Computed values

LiCaYBr<sub>6</sub> in P-31c, No. 163, Ca-on-Y antisite defect / r2SCAN+rVV10 with HSE06 band edges (remark: further charges may be stable) / emission FWHM at 300 K for electron capture in charge state 0 0.64 eV
α-quartz silicon(IV) oxide in P3<sub>2</sub>21, No. 154, Zn replacing Si / HSE / emission FWHM at 300 K for electron capture in charge state -1 0.73 eV
zinc-blende ZnSe in F-43m, No. 216, Ta replacing Zn / r2SCAN with HSE06 band edges (remark: further charges may be stable) / emission FWHM at 300 K for electron capture in charge state +2 0.30 eV
ordered In<sub>0.5</sub>Al<sub>0.5</sub>Sb in P-4m2, No. 115, Sb-on-Al antisite defect / r2SCAN+rVV10 with HSE06 band edges / emission FWHM at 300 K for electron capture in charge state +1 0.17 eV
Sr<sub>2</sub>GeO<sub>4</sub> (strontium orthogermanate) in Fddd, No. 70, F replacing O / r2SCAN with HSE06 band edges / full width at half maximum of the emission band at 300 K for hole capture at charge -1 0.72 eV
K<sub>2</sub>UO<sub>4</sub> (potassium monouranate) in I4/mmm, No. 139, Cl replacing O, 4e site (0, 0, 0.15) / r2SCAN with HSE06 band edges (remark: further charges may be stable) / full width at half maximum of the emission band at 300 K for hole capture at charge 0 0.65 eV
Mg<sub>2</sub>Ti<sub>3</sub>O<sub>8</sub> in P6<sub>3</sub>mc, No. 186, vacancy on the Ti sublattice / r2SCAN with HSE06 band edges / emission FWHM at 300 K for electron capture in charge state -3 0.68 eV
WS2 in P-6m2, Cl on S's site, site 2h at 1/3 2/3 0.08 / r2SCAN+rVV10 with HSE06 band edges / full width at half maximum of the emission band at 300 K for hole capture at charge 0 0.32 eV
GeAs2O4 in P21/c, Ge vacancy / r2SCAN with HSE06 band edges (remark: further charges may be stable) / emission FWHM at 300 K for electron capture in charge state -1 0.69 eV
Sr<sub>2</sub>TbAlSe<sub>5</sub> in Cmc2<sub>1</sub>, No. 36, Li replacing Sr, 4a site at (0, 0.12, 0) / r2SCAN+rVV10 with HSE06 band edges / emission FWHM at 300 K for electron capture in charge state 0 0.37 eV
BaLa<sub>2</sub>PtO<sub>5</sub> in P4/mbm, No. 127, La-on-Ba antisite defect / r2SCAN with HSE06 band edges / full width at half maximum of the emission band at 300 K for hole capture at charge 0 0.68 eV
Sr<sub>2</sub>GaTaO<sub>6</sub> (strontium gallium tantalate) in I4/m, No. 87, La replacing Sr / r2SCAN with HSE06 band edges (remark: further charges may be stable) / full width at half maximum of the emission band at 300 K for hole capture at charge 0 0.66 eV
InAlP2 in I-42d, P on Al's site / r2SCAN with HSE06 band edges / full width at half maximum of the emission band at 300 K for hole capture at charge +1 0.30 eV
Y(CN2)F in P21/m, Zr on Y's site / r2SCAN with HSE06 band edges / full width at half maximum of the emission band at 300 K for hole capture at charge 0 0.62 eV
BaSi4O9 in P321, N on O's site, site 6g at 0.11 0.79 0.33 / r2SCAN with HSE06 band edges (remark: further charges may be stable) / emission FWHM at 300 K for electron capture in charge state 0 0.88 eV
zincospiroffite (Zn<sub>2</sub>Te<sub>3</sub>O<sub>8</sub>), Li replacing Zn / r2SCAN with HSE06 band edges (remark: further charges may be stable) / emission FWHM at 300 K for electron capture in charge state 0 0.62 eV